{"formula": "Ga24Ru8Ba7", "sg": "P4/mmm", "xc": "r2SCAN", "bulk elastic modulus [GPa]": 79}
{"formula": "Fm-3m CrN(100) on F-43m InP(100)", "xc": "r2SCAN+rVV10 with HSE06 band edges", "valence band offset (CrN relative to InP) [eV]": -0.0421, "conduction band offset (CrN relative to InP) [eV]": 0.194}
{"formula": "CdSe(10-10)–YSi interface", "xc": "r2SCAN", "interfacial energy [J m⁻²]": -1.75}
{"formula": "ordered Hg0.2Zn0.8Se0.4Te0.6", "sg": "R3m", "xc": "PBEsol", "formation energy from the elements [eV/atom]": -0.39}